DFT results

DFT (r2SCAN) run on orthorhombic Pt-Au-In compound Pt2AuIn in Pmmm, no. 47 finished: energy above hull = 78 meV/atom, cohesive energy = 4.60 eV/atom, states at Fermi level = 0.24 per eV per atom, unenhanced Sommerfeld coefficient = 2.24 mJ/(mol K²), density = 17.29 g/cm³, formation energy with spin-orbit coupling = -0.281 eV/atom
PBEsol+DMFT run on orthorhombic tantalum vanadium platinum antimonide (Ta5VPtSb) in Pmm2, no. 25 finished: electronic heat capacity coefficient γ = 43.304 mJ/(mol K²)